First-principles data

Al3NiRu2 [P-3m1] was studied in DFT-PBE, where its cell volume V (6 atoms) equals 78.20 Å³ and its volume per atom equals 13.03 Å³.

Zr2SrO5 [Fddd] was studied in DFT-r2SCAN, where its cell volume equals 1782 Å³ and its number of formula units Z equals 16.

Mn4La3BaO12 [Im-3m] was studied in r2SCAN+U, where its unit cell volume (40 atoms) equals 476.8 Å³.

ordered W0.75Mo0.25O3 [P4] was studied in PET-OMat-S (machine-learned potential), where its cell volume (16 atoms) equals 227.0 Å³.

face-centered cubic lead was studied in r2SCAN+rVV10, where its unit-cell volume equals 122.1 Å³ and its number of atoms in the cell equals 4.

Within HISS+SOC, In2Pt4CdMgBa2 [C222] is found to have a cell volume V of 472.5 Å³, a number of formula units Z of 2 and a volume per atom of 23.62 Å³.

Mo2SrO6 [P2_1/c] was studied in DFT-r2SCAN, where its unit cell volume (Z = 4) equals 509.4 Å³ and its volume per atom equals 14.15 Å³.

GaZn2Rh [P6_3/mmc] was studied in DFT-PBEsol, where its unit-cell volume (Z = 2) equals 119.3 Å³.

PbCdTeO6 [P312] was studied in DFT-r2SCAN, where its cell volume equals 121.2 Å³ and its number of atoms in the cell equals 9.

Within DFT-HSE06, RbKCu4Cl4I2 [Pm] is found to have a unit cell volume of 339.0 Å³ and a number of formula units Z of 1.

stannite-type SnHgCu2Se4 was studied in DFT (LDA), where its unit-cell volume equals 374.8 Å³ and its number of atoms in the cell equals 16.

SrTcO3 [Pnma] was studied in DFT-PBE, where its cell volume V equals 251.0 Å³ and its number of formula units Z equals 4.